Computed values

mBEEF gives Cr7Ir (I4/mmm, tetragonal) (remark: doubtful) a volume of the conventional unit cell (Z = 2) of 208.5 Å³.

DFT-PBEsol predicts that Ba2Ir3RhGa10 (Cm, monoclinic) has a volume of the unit cell of 617.8 Å³ and a number of formula units Z of 2.

DFT-PBEsol gives SnSiO4 (I-4, tetragonal) a unit cell volume of 214.4 Å³ and a number of formula units Z of 2.

DFT-r2SCAN gives Mg4AgPt3Sb4 (P-43m) a unit cell volume (12 atoms) of 254.6 Å³.

r²SCAN+rVV10 predicts that Si2Te3S (Cm, monoclinic) has a cell volume of 394.9 Å³ and a number of formula units Z of 2.

DFT (LDA) gives SiGe3 (P3m1, trigonal) a volume of the unit cell (4 atoms) of 84.68 Å³ and a volume per atom of 21.17 Å³.

DFT-r2SCAN gives K2LiFeO3 (Cmme, orthorhombic) a unit cell volume (28 atoms) of 407.7 Å³ and a volume per atom of 14.56 Å³.

WC predicts that t-zirconia has a cell volume of 66.90 Å³ and a number of formula units Z of 2.

MACE-MPA-0+D3(BJ) (machine-learned potential) gives PbSiCl6 (C2) a unit cell volume (16 atoms) of 465.5 Å³.

DFT-r2SCAN predicts that TiNbMo6 (P4/mmm, tetragonal) has a unit-cell volume (Z = 1) of 126.7 Å³.

PET-MAD-S 1.6 (machine-learned potential) predicts that hawleyite (cadmium sulfide) has a unit-cell volume (8 atoms) of 203.0 Å³.

MACE-MPA-0 (machine-learned potential) predicts that dichromium carbide (I4/mcm, tetragonal) has a volume of the unit cell (Z = 4) of 103.8 Å³.